C13H15ClO in P-1 / r2SCAN+rVV10 / Cl quadrupolar coupling constant CQ (absolute value) 68.6 MHz / frequency of the uppermost Cl NQR line 34.4 MHz
Na2Sc(CO3)(PO4) in P2_1/m / r2SCAN meta-GGA / Sc quadrupolar coupling constant CQ (absolute value) 9.05 MHz / frequency of the uppermost Sc NQR line 1.87 MHz / main component Vzz of the EFG tensor at C 3.07 ×10²¹ V/m² / C quadrupolar asymmetry parameter ηQ 0.33 / main component Vzz of the EFG tensor at P -1.28 ×10²¹ V/m² / P quadrupolar asymmetry parameter ηQ 0.27
Mg6ZnGa in Amm2 / r2SCAN meta-GGA / Ga quadrupolar coupling constant CQ (absolute value) 13.7 MHz / frequency of the uppermost Ga NQR line 6.85 MHz
CoMn3O8 in P6_3mc / r2SCAN+U / Mn quadrupolar coupling constant CQ (absolute value) 12.6 MHz / frequency of the uppermost Mn NQR line 3.35 MHz
Mg4GaSn2 in I4/mmm / r2SCAN meta-GGA / Ga quadrupolar coupling constant CQ (absolute value) 41.5 MHz / frequency of the uppermost Ga NQR line 20.7 MHz / main component Vzz of the EFG tensor at Sn -14.6 ×10²¹ V/m² / Sn quadrupolar asymmetry parameter ηQ 0.14
BaAg2AsS4 in I222 / r2SCAN+rVV10 / S quadrupolar coupling constant CQ (absolute value) 23.2 MHz / frequency of the uppermost S NQR line 12.5 MHz
BaSrAuGe3 in Fmmm / r2SCAN meta-GGA / Sr quadrupolar coupling constant CQ (absolute value) 3.07 MHz / frequency of the uppermost Sr NQR line 0.512 MHz
Sr2CuAgSb2 in P-6m2 / r2SCAN+rVV10 / Cu quadrupolar coupling constant CQ (absolute value) 34.5 MHz / frequency of the uppermost Cu NQR line 17.2 MHz / main component Vzz of the EFG tensor at Ag 19.2 ×10²¹ V/m² / Ag quadrupolar asymmetry parameter ηQ 0.00